Calculated properties

Q: What does r2SCAN with HSE06 band edges give for a Dy atom occupying a Sc lattice site in ScWN3 in P2_1/m?
A: The number of unpaired spins in the +1 charge state (4f electrons not counted) is 1 and the number of unpaired spins in the 0 charge state (4f electrons not counted) is 0.00.

Task: estimate the r2SCAN with HSE06 band edges result for a Tb atom occupying a Li lattice site in LiGaW2O8 in P2/c.
Answer: number of unpaired spins in the +2 charge state (4f electrons not counted) 0.00, number of unpaired spins in the +1 charge state (4f electrons not counted) 1 and number of unpaired spins in the 0 charge state (4f electrons not counted) 2